| formula | symmetry | functional | remark | result |
|---|---|---|---|---|
| trigonal yttrium oxide fluoride | - | r²SCAN | without LO-TO splitting | highest Γ-point phonon frequency 484 cm⁻¹ |
| CoNi₂Pt₉ | P4/mmm | r²SCAN | - | magnetic moment 0.55 μB/atom |